formula  symmetry  functional  density of states at the Fermi level with spin-orbit coupling [per eV per atom]
intermetallic Ca$_{2}$RhPt$_{3}$Ga$_{4}$  P$\bar{4}$m2, no. 115  r²SCAN  0.36